Calculated properties

We ran WC on Sc₆AlGaSi₄ [C2/m] and found that its mean density of states in a window of roughly ±0.4 eV centred on E<sub>F</sub> is 0.566 states/eV per atom.

When orthorhombic platinum(III) oxide (Pt<sub>2</sub>O<sub>3</sub>) [Cmmm, no. 65] is calculated with r2SCAN, the formation enthalpy is -0.5 eV atom⁻¹.

When trigonal SrTiV<sub>2</sub>O<sub>8</sub> [P-3m1, no. 164] is calculated with r2SCAN, the E<sub>hull</sub> is 17 meV atom⁻¹, the E<sub>coh</sub> is 6.16 eV atom⁻¹ and the ρ is 3.47 g/cm^3.

When orthorhombic CuCoGeS<sub>4</sub> [Imma, no. 74] is calculated with r2SCAN, the EFG V<sub>zz</sub> (Cu) is 0.51 ×10²¹ V/m², the asymmetry parameter η of the Cu EFG tensor is 0.45, the magnitude of the Cu quadrupole coupling constant is 2.70 MHz, the highest NQR transition frequency for Cu is 1.40 MHz, the EFG V<sub>zz</sub> (Co) is 1.38 ×10²¹ V/m² and the asymmetry parameter η of the Co EFG tensor is 0.76.